crystal; space group; functional; unit cell volume [Å³]; number of atoms in the cell; volume per atom [Å³]
TiNbSe; P4/nmm, #129; r2SCAN+D3(BJ); 109.5; 6; 18.25